| Formula | Space group | Theory | Remark | Result |
|---|---|---|---|---|
| Ba4OF6 | P42/nmc | DFT-HSE06 | - | calculated minimum vertical gap between the valence and conduction bands 5.03 eV; bandgap calculated with spin–orbit coupling (SOC) 5.01 eV |
| Cs2Mo7O22 | C2/c | DFT-r2SCAN | - | calculated minimum vertical gap between the valence and conduction bands 3.12 eV |
| MnPdTeO6 | P-31c | DFT-HSE06 | - | calculated minimum vertical gap between the valence and conduction bands 2.78 eV; ρ_calc 6.10 g/cc; formation energy with respect to competing phases 27 meV atom⁻¹ |
| CrBeDy3S7 | P6_3, hexagonal | DFT-HSE06 | 4f levels left out | calculated minimum vertical gap between the valence and conduction bands 2.11 eV |